Calculated properties

| Formula | Symmetry | Theory | Result |
|---|---|---|---|
| Hf$_3$Co$_6$Al$_2$ | Im-3m | r²SCAN | unit-cell volume (44 atoms) 615.1 Å³ |
| Ba$_2$Bi$_2$O$_2$Se$_3$ | C2/m | PBEsol | unit cell volume 470.3 Å³; number of atoms in the cell 18; volume per atom 26.13 Å³ |
| chromium tantalate | I4$_1$md | MACE-MPA-0 (machine-learned potential) | unit cell volume 270.4 Å³; number of formula units Z 4 |
| Bi2SSe2 | R3m | r2SCAN+rVV10 | unit cell volume (hexagonal axes) 421.1 Å³; number of formula units Z 3 |
| SrAg2SnSi | I4mm | SCAN+rVV10 | unit cell volume 222.5 Å³; number of formula units Z 2; volume per atom 22.25 Å³ |
| TaMo | Cmme | EAM (force field) | conventional cell volume 133.5 Å³; number of formula units Z 4 |
| SnZn$_5$Se$_5$Te | P3m1 | PBEsol | cell volume V 286.8 Å³; number of formula units Z 1 |
| K3YF6 | P21/c | BLYP | volume of the unit cell 399.6 Å³; number of atoms in the cell 20 |